Computed values

| Crystal | System | Method | Filled surface-state level above E_v [eV] | Average surface stress (f_xx + f_yy)/2 (positive in tension) [N/m] |
|---|---|---|---|---|
| B2 barium telluride(110) surface | top layer BaTe, then BaTe | r²SCAN+rVV10 | 0.28 | 0.7 |